Simulation summary

compound, space group, theory, remark, unit-cell volume [Å³], number of atoms in the cell
BaSrCo4O8, P-31m, PET-OMat-S (machine-learned potential), not the ground state, 210.4, 14